DFT results

CaSc5Al3 [P63/mcm] by DFT-r2SCAN => modulus of rigidity (G) 47.7 GPa, E-modulus 115 GPa, lateral contraction ratio ν 0.20, mass density 2.86 g/cc, bulk modulus 63.7 GPa, universal anisotropic index 0.06
KCd(NO2)3 [R3] by DFT-r2SCAN => second-order elastic constant C15 0.0 GPa
MgSc2O4 [Fd-3m], temperature: 300 by Boltzmann equation in PET-MAD, on a structure that the potential relaxed and DFT didn't => coherence fraction κ_C/κ_L at 300 K (MLIP, BTE) 3.24 %, four-phonon scattering rate normalized to the total rate for heat-carrying phonons at 300 K (BTE with MLP force constants) 2.7 %, κ-weighted median phonon MFP (MLIP, BTE, 300 K) 102.7 nm, a-axis lattice thermal conductivity at 300 K (BTE, machine-learned potential) 23.21 W/m-K, κ_L along b at 300 K (BTE, MLIP) 23.21 W/m-K, κ_L along c at 300 K (MLIP-BTE) 23.21 W/m-K
Zr3Ti2Al4 [C2/m] by DFT-r2SCAN => second-order elastic constant C11 155 GPa, second-order elastic constant C12 97.0 GPa, second-order elastic constant C13 60.9 GPa, second-order elastic constant C22 194 GPa, second-order elastic constant C23 50.6 GPa, second-order elastic constant C33 199 GPa
InAl3N4 [Cm], vacant aluminum site, 2a position with (x, y, z) = (0.75, 0, 0.09) by DFT-HSE06 (remark: further charges may be stable) => (-/2-) charge transition level above the VBM 1.72 eV, (-/2-) charge transition level below the CBM 1.78 eV, (2-/3-) charge transition level above the VBM 2.23 eV, (2-/3-) charge transition level below the CBM 1.28 eV
HfVPd6 [P4/mmm] by DFT-r2SCAN => (ρλ)_max (worst transport axis) 27.8 ×10⁻¹⁶ Ω m², transport spin polarization -6 %
YIrB4 [Pbam] by DFT-r2SCAN => Y 4d PDOS at E_F (states/eV/Y atom) 0.22, Ir 5d PDOS at E_F (states/eV/Ir atom) 0.37, B 2p PDOS at E_F (states/eV/B atom) 0.11
Ag2SnTeS2 [Imm2], Ag vacancy by r²SCAN+rVV10 with HSE06 band edges => (0/-) charge transition level above the VBM 0.04 eV, (0/-) charge transition level below the CBM 0.90 eV
Hf4GeSi [I422] by DFT-r2SCAN => magnitude of the Ge quadrupole coupling constant 54.2 MHz, max. NQR freq. (Ge) 9.03 MHz, EFG V_zz (Si) 4.79 ×10²¹ V/m², electric field gradient asymmetry η at the silicon nucleus 0.00
VCrIr2 [P4/mmm], (221) surface by DFT-r2SCAN => workfunction 4.55 eV
SrCu4TiO(PO4)4 [P4212] by DFT-r2SCAN => B/G 2.08, longitudinal wave speed c_L 5.78 km/s, transverse speed of sound 3.13 km/s, average acoustic velocity 3.49 km/s, Debye temperature 457 K, glass limit of κ_lat 1.3 W/m-K
Mg12PdCu6 [Im-3] by DFT-r2SCAN => mean Bader atomic volume of magnesium 7.6 Å^3, mean Bader atomic volume of palladium 59.5 Å^3, mean Bader atomic volume of copper 30.5 Å^3